Computed values

At the r²SCAN level, Pb2BeSi2O7 (space group C2/c) shows a unit-cell volume (Z = 4) of 612.5 Å³ and a volume per atom of 12.76 Å³.